Computed values

1. BaPbHf2O6 in Imm2: PBEsol lowest optical phonon at the zone centre (negative if imaginary) 14.31 cm⁻¹, mean linear thermal expansion coefficient at 300 K 5.043 10⁻⁶/K, mean Grüneisen parameter at 300 K 0.928, heat capacity at constant pressure at 300 K 209.7 J/(mol K), entropy at 298.15 K 274.4 J/(mol K), mean electronic relative permittivity 5.381
2. intermetallic MoPt9Zn2 in P4/mmm, tetragonal: r²SCAN energy above hull 0.0 meV/atom, cohesive energy 5.35 eV/atom, states at Fermi level 0.69 per eV per atom, unenhanced Sommerfeld coefficient 19.6 mJ/(mol K²), density 18.39 g/cm³, formation energy with spin-orbit coupling -0.350 eV/atom
3. intermetallic RuIrCu in P4/nmm, tetragonal: r²SCAN energy above hull 77 meV/atom, cohesive energy 5.73 eV/atom, states at Fermi level 0.74 per eV per atom, unenhanced Sommerfeld coefficient 5.25 mJ/(mol K²), density 15.01 g/cm³, formation energy with spin-orbit coupling 0.036 eV/atom
4. ScPTe in Pnma: r²SCAN energy above hull 97 meV/atom, cohesive energy 4.31 eV/atom, states at Fermi level 0.05 per eV per atom, unenhanced Sommerfeld coefficient 0.36 mJ/(mol K²), density 5.31 g/cm³, formation energy with spin-orbit coupling -1.077 eV/atom
5. BaPdScS3 in Cmcm: r²SCAN energy above hull 119 meV/atom, cohesive energy 4.90 eV/atom, states at Fermi level 0.60 per eV per atom, unenhanced Sommerfeld coefficient 8.52 mJ/(mol K²), density 4.86 g/cm³
6. Y2CoIr2Ni in C2/m: PBEsol+DMFT electronic heat capacity coefficient γ 17.454 mJ/(mol K²)
7. O6 Sb1 Ti1 Y1 in P-31c, trigonal: r²SCAN vibrational entropy (50 K) 9.0 J/(mol K), vibrational entropy (100 K) 36.0 J/(mol K), vibrational entropy (200 K) 100.8 J/(mol K), vibrational entropy (298 K) 160.2 J/(mol K), vibrational entropy (600 K) 293.4 J/(mol K), vibrational entropy (1000 K) 402.3 J/(mol K)
8. Fe3B2 (iron boride) in P4/mbm, tetragonal, under 6 GPa: PBEsol+DMFT electronic heat capacity coefficient γ 77.05 mJ/(mol K²)
9. RuTa4S8 in P63/mmc: r²SCAN energy above hull 0.0 meV/atom, cohesive energy 5.93 eV/atom, states at Fermi level 0.20 per eV per atom, unenhanced Sommerfeld coefficient 6.1 mJ/(mol K²), density 7.84 g/cm³, formation energy with spin-orbit coupling -1.176 eV/atom
10. SrIr4Si3 (strontium iridium silicide) in P4/mmm, tetragonal: r²SCAN energy above hull 28 meV/atom, cohesive energy 6.34 eV/atom, states at Fermi level 0.35 per eV per atom, unenhanced Sommerfeld coefficient 6.56 mJ/(mol K²), density 11.78 g/cm³, formation energy with spin-orbit coupling -0.774 eV/atom
11. intermetallic HfCoGa5 in P4/mmm, tetragonal: PBEsol+DMFT at 600 K with a fixed double counting magnetic ions' share of the states at the poorer edge of the gap by DMFT, taken as 0 if there is no gap or a wide band sets it 0.00 %, electronic heat capacity coefficient by DMFT 6.09 mJ/(mol K²)
12. Ca2ThF6 (calcium thorium fluoride) in P63/mmc, hexagonal: r2SCAN+rVV10, harmonic, at constant volume harmonic heat capacity at 298 K by r2SCAN 198.9 J/(mol K)
13. Zr4TaN4 (zirconium tantalum nitride) in I4/m, tetragonal: r²SCAN energy above hull 73 meV/atom, cohesive energy 7.21 eV/atom, states at Fermi level 0.28 per eV per atom, unenhanced Sommerfeld coefficient 6.03 mJ/(mol K²), density 8.58 g/cm³, formation energy with spin-orbit coupling -1.662 eV/atom
14. intermetallic Rh2Pd in P-3m1, trigonal: r²SCAN energy above hull 61 meV/atom, cohesive energy 4.93 eV/atom, states at Fermi level 1.63 per eV per atom, unenhanced Sommerfeld coefficient 11.52 mJ/(mol K²), density 12.25 g/cm³
15. ZrNbGaC (zirconium niobium gallium carbide) in P-3m1, trigonal, ordering with P3m1 symmetry, 0% of pairs unlike: PBEsol+DMFT electronic heat capacity coefficient γ 2.608 mJ/(mol K²)
16. intermetallic NbV2Pd9 in P4/mmm, tetragonal: r²SCAN energy above hull 15 meV/atom, cohesive energy 4.71 eV/atom, states at Fermi level 0.50 per eV per atom, unenhanced Sommerfeld coefficient 14.0 mJ/(mol K²), density 10.69 g/cm³